Task: estimate the r2SCAN+rVV10 result for ZnGeSb$_{2}$ (R3m).
Answer: shear modulus 22 GPa and Young's modulus 58 GPa